Simulation summary

Calculations on SnSb₂ (#164) with r²SCAN+rVV10 yield a unit cell volume (9 atoms) of 265.3 Å³.

With PBEsol, we obtain for ZrNbSi4 (F222) a conventional cell volume (Z = 4) of 364.9 Å³.

With r²SCAN+rVV10, we obtain for LiSi2N3 (Cmc21) a conventional cell volume of 231.4 Å³ and a number of formula units Z of 4.

With r²SCAN+rVV10, we obtain for TlMo₂Cl₇ (#2) a unit cell volume of 234.7 Å³ and a number of formula units Z of 1.

Calculations on Mg2AgZn3 (Fmmm) with r2SCAN yield a cell volume of 809.3 Å³ and a number of atoms in the cell of 48.

Calculations on Al3AsSe3 (R3m) with PBEsol yield a volume of the conventional unit cell (hexagonal axes, Z = 3) of 466.0 Å³.

With LDA, we obtain for SnZnSe₂ (#186) a conventional cell volume of 198.3 Å³ and a number of atoms in the cell of 8.

Calculations on SrCdOSe (P63mc) with MACE-MPA-0 (machine-learned potential) yield a unit cell volume (8 atoms) of 189.3 Å³ and a volume per atom of 23.66 Å³.

Calculations on LiGe2Te3 (C2/m) with r²SCAN+rVV10 yield a unit cell volume (Z = 4) of 681.1 Å³.

With r2SCAN, we obtain for Zr₂Fe₃Co (#166) a conventional cell volume (hexagonal axes) of 266.0 Å³, a number of atoms in the cell of 18 and a volume per atom of 14.78 Å³.

Calculations on Be₂ScF₇ (#12) with r2SCAN yield a unit cell volume (Z = 4) of 669.6 Å³.

With r²SCAN+rVV10, we obtain for CsRbPuBr₆ (#163) a cell volume V (Z = 2) of 775.1 Å³ and a volume per atom of 43.06 Å³.

With r2SCAN, we obtain for SnSi₇ (#38) a volume of the unit cell (16 atoms) of 347.7 Å³ and a volume per atom of 21.73 Å³.

With LDA, we obtain for SrAuS₂ (#166) (remark: doubtful: the cell's symmetry or starting geometry may have kept it from a lower structure) a unit cell volume (hexagonal axes, Z = 3) of 374.1 Å³.

With PBEsol, we obtain for MgSc₂Cu (#123) a unit cell volume (Z = 1) of 79.30 Å³.

With PET-MAD-S 1.6 (machine-learned potential), we obtain for GeHf5N8 (R-3m) a unit-cell volume (hexagonal axes, 42 atoms) of 529.9 Å³.

Calculations on La₃Ni₂B₂N₃ (#139) with r²SCAN+rVV10 yield a volume of the conventional unit cell of 279.2 Å³ and a number of atoms in the cell of 20.

With r2SCAN, we obtain for YTa₂Al₄ (#139) a volume of the conventional unit cell of 256.8 Å³ and a number of formula units Z of 2.

Calculations on Ru₉Rh₆PdAu₈ (#12) with r2SCAN yield a cell volume V of 1433 Å³ and a number of formula units Z of 4.

With r2SCAN, we obtain for Pd₈CuGa₂ (#71) a cell volume of 325.2 Å³ and a number of atoms in the cell of 22.

With MACE-MPA-0 (machine-learned potential), we obtain for FeNiB₂ (#38) a cell volume V of 62.62 Å³ and a number of formula units Z of 2.

With r2SCAN, we obtain for Ba2AuO2F (R-3m) a unit cell volume (hexagonal axes) of 401.1 Å³, a number of formula units Z of 3 and a volume per atom of 22.28 Å³.

Calculations on barium trisulfide (#113) with PBEsol yield a cell volume of 190.4 Å³ and a number of formula units Z of 2.

With PBEsol, we obtain for BaAgInP₂ (#12) a cell volume (20 atoms) of 510.8 Å³.

Calculations on alpha-caesium bifluoride with r2SCAN yield a unit cell volume of 292.3 Å³ and a number of atoms in the cell of 16.

With PBEsol, we obtain for TiVO4 (Pmn21) a unit cell volume of 130.4 Å³, a number of atoms in the cell of 12 and a volume per atom of 10.87 Å³.

With optB88-vdW, we obtain for 2H-tungsten disulphide (#194) a cell volume V of 110.3 Å³ and a number of atoms in the cell of 6.

Calculations on TaRh₂ (#71) with PBEsol yield a unit cell volume of 88.75 Å³ and a number of formula units Z of 2.

With r2SCAN, we obtain for LuTiNbO₆ (#8) a unit cell volume of 228.1 Å³ and a number of atoms in the cell of 18.

With LAK, we obtain for L12 TaRh₃ (#221) a cell volume V (Z = 1) of 60.50 Å³.

With PET-OMat-S (machine-learned potential), we obtain for ZrCuSn₂ (#129) a cell volume of 163.0 Å³, a number of atoms in the cell of 8 and a volume per atom of 20.38 Å³.

With SevenNet-0 (machine-learned potential), we obtain for FeCo4Ni2Pd (Pm) a unit-cell volume of 91.83 Å³ and a number of formula units Z of 1.